Formula; Symmetry; Functional; Result
CsCl-type HfRu; -; LAK; "unit-cell volume 35.02 Å³; number of atoms in the cell 2; volume per atom 17.51 Å³"
perovskite O3ScV; -; HSE06 hybrid DFT; "unit-cell volume (20 atoms) 205.4 Å³; volume per atom 10.27 Å³"
Cl4KRb2Tl; P2/m; r2SCAN+rVV10; "unit-cell volume (8 atoms) 265.1 Å³; volume per atom 33.14 Å³"
Ba2LiAg3Ge4; P-4m2; PET-OMat-S (machine-learned potential); "unit-cell volume 237.4 Å³; number of atoms in the cell 10; volume per atom 23.74 Å³"